Simulation summary

[r²SCAN] Zn₃Rh₄Mn in Pmmm: incompressibility = 191 GPa
[r²SCAN with HSE06 band edges] BaMgF4 in Cmc21, O on F's site, site 4a at 0 0.48 0.35: PL FWHM (300 K, electron capture, initial charge 0) = 0.82 eV
[HISS+SOC] GaScY₂N₄ (010) in C2/m, film thickness 4.9 Å (remark: doubtful: the run may have ended in a false, metastable or unconverged electronic or spin state): calculated energy band gap = 0.00 eV
[PET-OMat-S (machine-learned potential)] Mg2HgZn2S5 in R3m: lowest zone-center optical phonon frequency (negative if imaginary) = 24.72 cm^-1, lattice thermal conductivity at 300 K, averaged over x, y and z = 3.671 W/m-K, phonon thermal conductivity perpendicular to the c-axis at 300 K = 5.030 W/m-K, c-axis component of the lattice thermal conductivity tensor at 300 K = 0.953 W/m-K, directionally averaged lattice thermal conductivity at 300 K without isotope scattering = 3.789 W/m-K
[r²SCAN+rVV10 with HSE06 band edges] I-42d CuBSe2(110) on Ibam Ba2ZnAs2(110): valence band lineup (CuBSe₂ measured from Ba₂ZnAs₂) = -1.11 eV, conduction band lineup (CuBSe₂ measured from Ba₂ZnAs₂) = 0.12 eV
[r²SCAN] TiZr₂MgN in P4/mmm: principal EFG component V_zz at the N site = -1.98 ×10²¹ V/m², nitrogen electric field gradient (EFG) asymmetry parameter = 0.00, unsigned quadrupole coupling constant (QCC) of N = 0.979 MHz, highest NQR transition frequency for N = 0.734 MHz
[r²SCAN] La2IrPd3Si4 in P-4m2: second-order elastic constant C11 = 216 GPa, second-order elastic constant C12 = 67.5 GPa, second-order elastic constant C13 = 111 GPa, second-order elastic constant C33 = 194 GPa, second-order elastic constant C44 = 76.8 GPa, second-order elastic constant C66 = 20.4 GPa
[r²SCAN] AuPd₃Ni₂ in P4/mmm: density of states at the Fermi level = 0.99 per eV per atom
[r²SCAN] HgLi₂SiSe₄ (100) in I-42m, film thickness 14.3 Å: surface ionization energy = 5.17 eV
[HSE] beta-Si₃N₄ in P6₃/m, O(N)–Oᵢ: pair binding energy for Fermi energy at the valence band edge (positive = bound) = -0.38 eV
[r²SCAN] pyrochlore Ir₂Bi₂O₇, O 1s photoelectron line, reference: IrO2, in space group 136: XPS binding energy referenced to E_F = 529.56 eV, shift in binding energy = -0.44 eV, initial-state core-level shift = -0.53 eV, relaxation contribution to the binding energy shift = 0.09 eV
[r²SCAN+rVV10 with HSE06 band edges] I-42d CuBS2(101) on P3221 SiO2(10-10): valence band lineup (CuBS₂ measured from SiO₂) = 3.70 eV